Calculated properties

| Crystal | Space group | Method | Unit cell volume [Å³] | Number of atoms in the cell | Volume per atom [Å³] |
|---|---|---|---|---|---|
| NbAs2 | C2/m | DFT (r2SCAN) | 218.6 | 12 | 18.22 |